Computed values

Sm on InP(001); r2SCAN with HSE06 band edges (remark: this method failed a lab check: a barrier's change between two contacts on one III–V crystal; this method failed a lab check: a barrier's change between two nitrides or other such compounds on Si or Ge; 4f levels left out); E_c − E_F at the interface -0.24 eV; E_F − E_v at the interface 1.58 eV